wurtzstannite copper cadmium germanium sulfide, conduction electrons by r2SCAN with spin–orbit coupling (remark: The undoped crystal's own electrons and holes change the coefficient by 10 μV/K or more up to 10¹⁸ per cm³ at 900 K, and the second set's often at heavier doping and lower temperature too. Those values hang on the gap, and on giving electrons and holes the same relaxation time. r2SCAN usually makes a gap too narrow. HSE06 gives these bands a gap of 1.67 eV) -> Seebeck coefficient at 600 K (doping 1e+18 per cm³) -353 μV/K, Seebeck coefficient at 600 K (doping 1e+19 per cm³) -172 μV/K, Seebeck coefficient at 600 K (doping 1e+20 per cm³) -59 μV/K
CaTi4(PO4)6 [R-3], holes by r2SCAN with spin–orbit coupling (remark: The holes are so heavy that they may hop rather than move in bands, which the calculation assumes) -> Seebeck coefficient at 600 K (doping 1e+18 per cm³) 822 μV/K, Seebeck coefficient at 600 K (doping 1e+19 per cm³) 623 μV/K, Seebeck coefficient at 600 K (doping 1e+20 per cm³) 424 μV/K, Seebeck coefficient at 600 K (doping 1e+21 per cm³) 222 μV/K
orthorhombic YMoB$_4$ [Pbam], positive charge carriers (holes) by HSE06 with spin–orbit coupling -> Seebeck coefficient at 600 K (doping 1e+18 per cm³) 258 μV/K, Seebeck coefficient at 600 K (doping 1e+19 per cm³) 430 μV/K, Seebeck coefficient at 600 K (doping 1e+20 per cm³) 243 μV/K, Seebeck coefficient at 600 K (doping 1e+21 per cm³) 69 μV/K
orthorhombic Y$_3$InO$_6$ [Cmc2$_1$], conduction electrons by r2SCAN with spin–orbit coupling -> Seebeck coefficient at 600 K (doping 1e+18 per cm³) -494 μV/K, Seebeck coefficient at 600 K (doping 1e+19 per cm³) -299 μV/K, Seebeck coefficient at 600 K (doping 1e+20 per cm³) -126 μV/K
clinocervantite (antimony tetroxide), conduction electrons by HSE06 with spin–orbit coupling -> Seebeck coefficient at 600 K (doping 1e+18 per cm³) -610 μV/K, Seebeck coefficient at 600 K (doping 1e+19 per cm³) -412 μV/K, Seebeck coefficient at 600 K (doping 1e+20 per cm³) -218 μV/K, Seebeck coefficient at 600 K (doping 1e+21 per cm³) -61 μV/K
tetragonal Al$_2$GeTe$_4$ [I-4], positive charge carriers (holes) by HSE06 with spin–orbit coupling -> Seebeck coefficient at 600 K (doping 1e+18 per cm³) 649 μV/K, Seebeck coefficient at 600 K (doping 1e+19 per cm³) 452 μV/K, Seebeck coefficient at 600 K (doping 1e+20 per cm³) 255 μV/K, Seebeck coefficient at 600 K (doping 1e+21 per cm³) 75 μV/K
orthorhombic Sr$_3$TeSe$_2$ [Immm], conduction electrons by HSE06 with spin–orbit coupling -> Seebeck coefficient at 600 K (doping 1e+18 per cm³) -573 μV/K, Seebeck coefficient at 600 K (doping 1e+19 per cm³) -376 μV/K, Seebeck coefficient at 600 K (doping 1e+20 per cm³) -188 μV/K, Seebeck coefficient at 600 K (doping 1e+21 per cm³) -56 μV/K
rhombohedral CdGaPS [R3m], positive charge carriers (holes) by HSE06 with spin–orbit coupling -> Seebeck coefficient at 600 K (doping 1e+18 per cm³) 597 μV/K, Seebeck coefficient at 600 K (doping 1e+19 per cm³) 400 μV/K, Seebeck coefficient at 600 K (doping 1e+20 per cm³) 214 μV/K, Seebeck coefficient at 600 K (doping 1e+21 per cm³) 78 μV/K
anti-Ruddlesden–Popper Ba$_4$As$_2$O, conduction electrons by HSE06 with spin–orbit coupling -> Seebeck coefficient at 600 K (doping 1e+18 per cm³) -439 μV/K, Seebeck coefficient at 600 K (doping 1e+19 per cm³) -246 μV/K, Seebeck coefficient at 600 K (doping 1e+20 per cm³) -90 μV/K
cubic In$_7$AlSb$_8$ [F-43m], positive charge carriers (holes) by r2SCAN with spin–orbit coupling (remark: The undoped crystal's own electrons and holes change the coefficient by 10 μV/K or more up to 10¹⁸ per cm³ at 300 K, up to 10¹⁹ at 600 K and up to 10¹⁹ at 900 K, and the second set's often at heavier doping and lower temperature too. Those values, of which some even have their sign reversed, hang on the gap, and on giving electrons and holes the same relaxation time. r2SCAN usually makes a gap too narrow. HSE06 gives these bands a gap of 0.38 eV) -> Seebeck coefficient at 600 K (doping 1e+18 per cm³) -17 μV/K, Seebeck coefficient at 600 K (doping 1e+19 per cm³) 275 μV/K, Seebeck coefficient at 600 K (doping 1e+20 per cm³) 140 μV/K, Seebeck coefficient at 600 K (doping 1e+21 per cm³) 45 μV/K
Li2SnF6 [P42/mnm], holes by r2SCAN with spin–orbit coupling -> Seebeck coefficient at 600 K (doping 1e+18 per cm³) 747 μV/K, Seebeck coefficient at 600 K (doping 1e+19 per cm³) 549 μV/K, Seebeck coefficient at 600 K (doping 1e+20 per cm³) 353 μV/K, Seebeck coefficient at 600 K (doping 1e+21 per cm³) 171 μV/K
tetragonal PbZrO$_4$ [I4$_1$md], conduction electrons by HSE06 with spin–orbit coupling -> Seebeck coefficient at 600 K (doping 1e+18 per cm³) -431 μV/K, Seebeck coefficient at 600 K (doping 1e+19 per cm³) -238 μV/K, Seebeck coefficient at 600 K (doping 1e+20 per cm³) -85 μV/K
trigonal Cu$_2$ScGaO$_4$ [P-3m1], conduction electrons by r2SCAN with spin–orbit coupling -> Seebeck coefficient at 600 K (doping 1e+18 per cm³) -497 μV/K, Seebeck coefficient at 600 K (doping 1e+19 per cm³) -301 μV/K, Seebeck coefficient at 600 K (doping 1e+20 per cm³) -127 μV/K
orthorhombic LiY(CN$_2$)$_2$ [Pbcn], positive charge carriers (holes) by r2SCAN with spin–orbit coupling -> Seebeck coefficient at 600 K (doping 1e+18 per cm³) 739 μV/K, Seebeck coefficient at 600 K (doping 1e+19 per cm³) 541 μV/K, Seebeck coefficient at 600 K (doping 1e+20 per cm³) 346 μV/K, Seebeck coefficient at 600 K (doping 1e+21 per cm³) 170 μV/K
monoclinic ScB$_3$O$_6$ [C2], positive charge carriers (holes) by HSE06 with spin–orbit coupling -> Seebeck coefficient at 600 K (doping 1e+18 per cm³) 691 μV/K, Seebeck coefficient at 600 K (doping 1e+19 per cm³) 493 μV/K, Seebeck coefficient at 600 K (doping 1e+20 per cm³) 297 μV/K, Seebeck coefficient at 600 K (doping 1e+21 per cm³) 117 μV/K
Cu2SiS3 [Imm2], electrons by r2SCAN with spin–orbit coupling (remark: The undoped crystal's own electrons and holes change the coefficient by 10 μV/K or more up to 10¹⁹ per cm³ at 600 K and up to 10²⁰ at 900 K, and the second set's often at heavier doping and lower temperature too. Those values hang on the gap, and on giving electrons and holes the same relaxation time. r2SCAN usually makes a gap too narrow. HSE06 gives these bands a gap of 1.14 eV) -> Seebeck coefficient at 600 K (doping 1e+18 per cm³) -236 μV/K, Seebeck coefficient at 600 K (doping 1e+19 per cm³) -362 μV/K, Seebeck coefficient at 600 K (doping 1e+20 per cm³) -207 μV/K, Seebeck coefficient at 600 K (doping 1e+21 per cm³) -79 μV/K